Computed values

## Hg3STe2 (space group Imm2, #44)
DFT-LDA results
cell volume (12 atoms): 367.0 Å³

## Cu6GaO8 (space group Fm-3m, #225)
r2SCAN meta-GGA results
cell volume: 732.0 Å³
number of atoms in the cell: 60

## SrCaAs4 (space group C2/m)
PET-MAD-S 1.6 (machine-learned potential) results
cell volume: 298.5 Å³
number of formula units Z: 2
volume per atom: 24.87 Å³

## AsCdPd5 (space group P4/mmm, #123)
r2SCAN meta-GGA results
cell volume (7 atoms): 112.9 Å³

## Al2Hf2O7 (space group Fd-3m, #227)
r2SCAN meta-GGA results
cell volume: 873.0 Å³
number of formula units Z: 8

## B1 muriate of potash
DFT (PBEsol) results
cell volume (8 atoms): 243.2 Å³

## Sr2In7 (space group P-3m1)
r2SCAN meta-GGA results
cell volume (9 atoms): 255.2 Å³

## Pd3Cd (space group I4/mmm)
r2SCAN meta-GGA results
cell volume: 127.0 Å³
number of atoms in the cell: 8

## Cd3PtGa3Ge2 (space group P-62m)
PET-MAD-S 1.6 (machine-learned potential) results
cell volume (9 atoms): 169.8 Å³
volume per atom: 18.87 Å³

## K2Zn3N2Te (space group P6/mmm)
PET-MAD-S 1.6 (machine-learned potential) results
cell volume: 204.3 Å³
number of atoms in the cell: 8

## alpha-ThSi2-type LaSi2 (space group I41/amd)
PBE0 results
cell volume: 260.2 Å³
number of formula units Z: 4
volume per atom: 21.68 Å³

## MgNi2O3 (space group I4/mmm, #139)
r2SCAN meta-GGA results
cell volume (Z = 2): 109.1 Å³

## Se2Sr3Te (space group P-3m1, #164)
PET-OMAD-S (machine-learned potential) results
cell volume (6 atoms): 190.2 Å³

## TiW7 (space group Im-3m)
r2SCAN meta-GGA results
cell volume (16 atoms): 253.1 Å³

## InMnTe3Zr (space group Cmcm, #63)
r2SCAN+rVV10 results
cell volume (24 atoms): 671.8 Å³

## As2CeRu2 (space group I4/mmm, #139)
DFT-LDA results
cell volume (Z = 2): 172.1 Å³

## As4PdPt (space group P21/c, #14)
r2SCAN meta-GGA results
cell volume (Z = 2): 217.9 Å³

## Ba4H6Lu3NaO6 (space group P21/c, #14)
r2SCAN meta-GGA results
cell volume: 636.4 Å³
number of atoms in the cell: 40

## H6LiNaSi (space group F-43m, #216)
r2SCAN meta-GGA results
cell volume: 340.9 Å³
number of atoms in the cell: 36
volume per atom: 9.469 Å³

## Pb2SeTe (space group P4/mmm, #123)
DFT (PBEsol) results
cell volume: 124.1 Å³
number of atoms in the cell: 4

## Hf3O8Ti (space group I-42m, #121)
DFT (PBEsol) results
cell volume: 255.8 Å³
number of atoms in the cell: 24
volume per atom: 10.66 Å³

## AlMoW3 (space group C2/m, #12)
r2SCAN meta-GGA results
cell volume: 312.0 Å³
number of atoms in the cell: 20
volume per atom: 15.60 Å³

## KSbSn (space group R-3m, #166)
r2SCAN+rVV10 results
cell volume (hexagonal axes): 649.8 Å³
number of formula units Z: 6

## tetragonal SrHfO3 (space group I4/mcm)
HSE06 hybrid DFT results
cell volume: 271.1 Å³
number of atoms in the cell: 20